Crystal & Symmetry & Case & Method & Remark & Result \\
\hline
Be1 Mg1 Se2 & I-42d, #122 & - & r²SCAN & - & electron mass (in the ab plane) 0.36 m_e; electron mass (along c) 0.49 m_e \\
Au3 Sb4 Y3 & I-43d, #220 & Y_i defect & r2SCAN with HSE06 band edges & - & transition level above valence band (+3/+2) 0.75 eV; transition level below conduction band (+3/+2) 0.22 eV; transition level above valence band (+2/+1) 0.79 eV; transition level below conduction band (+2/+1) 0.18 eV; transition level above valence band (+1/0) 0.91 eV; transition level below conduction band (+1/0) 0.06 eV \\
Au4 Sn3 Sr2 Zn1 & P-4m2, #115 & - & r²SCAN & - & states at the Fermi level per eV per atom of its element (Sr 4d) 0.55; states at the Fermi level per eV per atom of its element (Au 5d) 0.095; states at the Fermi level per eV per atom of its element (Zn 3d) 0.005; states at the Fermi level per eV per atom of its element (Sn 5s) 0.042; states at the Fermi level per eV per atom of its element (Sn 5p) 0.50 \\
calcium difluoride & Fm-3m, #225 & interstitial silicon (Si_i) diffusion, fluorite-type, q = 0 & r²SCAN & - & migration barrier (in all three dimensions) 0.36 eV \\
B3 Li1 N6 Sr4 & Im-3m, #229 & - & r²SCAN & - & bulk modulus 79 GPa \\
Al3 Cu1 Sc3 Si2 & P-62m, #189 & - & r²SCAN & - & mean Bader charge (Sc) 1.48 e; mean Bader charge (Cu) -2.52 e; mean Bader charge (Al) 1.04 e; mean Bader charge (Si) -2.52 e \\
half-Heusler TiPtGe & - & Pd_Ge defect, 1/8 substitution & vdW-DF3-opt1 & - & substitution energy 2.43 eV \\
BaSr3Hf4O12 & Pm & - & HSE06 & - & volume 13.9 Å³/atom \\
Cr4 Ga1 Se8 Zn1 & F-43m, #216 & - & r2SCAN with spin–orbit coupling & - & orbital moments (spins along a, Cr) -0.005 μB \\
Hf3RhO & Cmcm & - & r²SCAN & - & nearest neighbours (Hf–O) 2.29 Å; nearest neighbours (Hf–Rh) 2.67 Å \\
Ba1 Na1 O6 Tb1 W1 & F-43m, #216 & - & r²SCAN & - & electron effective mass 0.67 m_e \\
zinc telluride (110)/InGaAs2(112) [zincblende (110)] heterojunction, lattice match 2 & - & - & HSE06 & not checked against measurements & valence offset (film less substrate) -0.19 eV; conduction offset (film less substrate) 1.27 eV \\